DFT results

Calculations on ZnH₄C₄O₄ (space group No. 15) with r²SCAN yield a calculated least direct gap of 5.60 eV.
Calculations on delafossite PtCoO₂(0001) deposited on ferroelectric orthorhombic ZrO₂(110), coincidence cell 2 with r2SCAN+rVV10 (remark: this method failed a lab check: work of separation) yield a work of separation of 2.97 J/m².